First-principles data

1. In2AlP2As [P3m1]: PET-OMat-S (machine-learned potential) conventional cell volume (Z = 2) 305.1 Å³, volume per atom 25.43 Å³
2. half-Heusler VCoGe: rSCAN unit-cell volume 163.6 Å³, number of formula units Z 4, volume per atom 13.63 Å³
3. B2 AgLa: DFT (PBE) unit-cell volume 56.14 Å³, number of atoms in the cell 2
4. Hg$_2$Sn$_3$S$_8$ [C2/m, no. 12]: r2SCAN+rVV10 unit-cell volume (26 atoms) 600.9 Å³
5. Zn5In2Te8 [I-4m2]: HSE06 hybrid DFT unit cell volume 943.5 Å³, number of atoms in the cell 30
6. PtCd$_2$Ag$_2$ [Cm, no. 8]: DFT (PBEsol) cell volume (10 atoms) 172.1 Å³, volume per atom 17.21 Å³
7. Nb$_2$C [P-3m1, no. 164]: DFT (PBE) volume of the conventional unit cell (Z = 1) 42.51 Å³
8. Nb$_6$RhAu [Pm-3, no. 200]: PET-OMAD-S (machine-learned potential) volume of the conventional unit cell 136.1 Å³, number of formula units Z 1, volume per atom 17.01 Å³
9. Ag$_6$TeSe$_6$ [R-3m, no. 166]: SevenNet-l3i5 (machine-learned potential) unit-cell volume (hexagonal axes, 39 atoms) 986.7 Å³
10. SiSn [P6$_3$mc, no. 186]: LAK volume of the conventional unit cell 113.6 Å³, number of formula units Z 2
11. HfWN$_2$ [P-6m2, no. 187]: SevenNet-l3i5 (machine-learned potential) volume of the unit cell 45.11 Å³, number of formula units Z 1
12. Al$_2$B$_3$N$_2$P$_3$ [Cm, no. 8]: DFT-LDA unit cell volume 232.8 Å³, number of formula units Z 2
13. Ga2Al2Te3S3 [Cm]: r2SCAN+rVV10 unit cell volume 486.8 Å³, number of formula units Z 2
14. HfTa$_2$C$_3$ [P-3m1, no. 164]: DFT (PBE) unit-cell volume (Z = 1) 68.64 Å³
15. tetragonal KN$_3$ [I4/mcm, no. 140]: DFT-LDA volume of the unit cell (16 atoms) 236.2 Å³, volume per atom 14.76 Å³
16. ThSe$_2$ [P2$_1$/m, no. 11]: rev-vdW-DF2 unit cell volume 174.8 Å³, number of formula units Z 2
17. ZrSiTe [P4/nmm, no. 129]: HSE06+D3 volume of the conventional unit cell 118.1 Å³, number of atoms in the cell 6
18. Sr2NdIn [Fm-3m]: DFT (PBE) unit-cell volume 606.7 Å³, number of formula units Z 4
19. CaCrOsP$_2$ [I-4m2, no. 119]: r2SCAN meta-GGA volume of the unit cell (10 atoms) 160.8 Å³
20. D022 VAl$_3$ [I4/mmm, no. 139]: r2SCAN meta-GGA volume of the conventional unit cell 115.5 Å³, number of atoms in the cell 8, volume per atom 14.44 Å³
21. Li$_2$BrI [P4/mmm, no. 123]: DFT-LDA cell volume 87.47 Å³, number of formula units Z 1
22. luzonite-type In3GaAs4 [P-43m]: r2SCAN meta-GGA volume of the conventional unit cell (8 atoms) 215.8 Å³
23. Hf$_2$CdN [Cmcm, no. 63]: HSE06 hybrid DFT cell volume (16 atoms) 263.6 Å³
24. RuFe [Cmmm]: DFT (PBE) volume of the conventional unit cell (4 atoms) 52.84 Å³
25. V$_4$GeSn$_3$ [Amm2, no. 38]: DFT (PBEsol) unit cell volume (16 atoms) 304.3 Å³, volume per atom 19.02 Å³
26. Na4SiS4 [P-43m]: DFT (PBE) volume of the conventional unit cell (Z = 1) 198.9 Å³
27. PtTaNbTe$_6$ [Cm, no. 8]: r2SCAN+rVV10 volume of the conventional unit cell 492.9 Å³, number of formula units Z 2, volume per atom 27.38 Å³
28. Sn$_2$Ge$_2$SeTe$_3$ [R3m, no. 160]: rVV10 volume of the unit cell (hexagonal axes, 24 atoms) 730.3 Å³
29. Hf2IrRhPd2Ga2 [P-4m2]: DFT (PBEsol) unit cell volume (Z = 1) 125.6 Å³
30. NbCoC [P4/mmm, no. 123]: r2SCAN meta-GGA volume of the conventional unit cell 35.79 Å³, number of atoms in the cell 3
31. LiAlO$_2$ [P6$_3$/mmc, no. 194]: r2SCAN meta-GGA cell volume V (Z = 2) 65.52 Å³
32. Ba2RhPt [Amm2]: r2SCAN meta-GGA unit cell volume (8 atoms) 247.9 Å³, volume per atom 30.99 Å³